Calculated properties

At the r2SCAN level, InLa4Ni [No. 11] shows a net magnetization of 0.13 μB/atom.
According to r2SCAN+rVV10, Au2TcBr6 [C2/c] has a net magnetization of 0.00 μB/atom.
According to r2SCAN, Lu16O64PV15 [No. 119] has a net magnetization of 0.00 μB/atom.
At the r2SCAN+rVV10 level, AgBiCu [No. 194] shows a net magnetization of 0.00 μB/atom.
According to HSE06+D3, WPO5F [P21/c] has a net magnetization of 0.00 μB/atom.
At the r2SCAN+rVV10 level, AsBa3 [No. 166] shows a net magnetization of 0.00 μB/atom.
At the r2SCAN level, Fe2S2Tl [No. 63] shows a net magnetization of 0.00 μB/atom.
According to r2SCAN+rVV10, AlMgSb [No. 143] has a net magnetization of 0.00 μB/atom.
According to r2SCAN+rVV10, Ba2K3NpSe6 [No. 12] has a net magnetization of 0.00 μB/atom.
At the r2SCAN level, Ni5P2Sr [No. 71] shows a net magnetization of 0.05 μB/atom.
According to r2SCAN+rVV10, BiGa2O5 [No. 2] has a net magnetization of 0.00 μB/atom.
At the AM05 level, FeNi2Te4 [No. 12] shows a net magnetization of 0.08 μB/atom.
When Y3Fe5O12 (Ia-3d) is measured, the saturation moment per atom is 0.25 μB (garnet, 0 K). At the LDA level, Y3Fe5O12 garnet shows a net magnetization of 0.25 μB/atom.
According to r2SCAN+rVV10, BiCuTiO4 [Cmme] has a net magnetization of 0.00 μB/atom.
According to PBEsol, Al8Fe9In4 [No. 1] (+2.25% (100) biaxial strain, out-of-plane dimension fixed) has a net magnetization of 0.78 μB/atom.
At the vdW-DF3-opt2 level, Br2La2P [No. 164] shows a net magnetization of 0.00 μB/atom.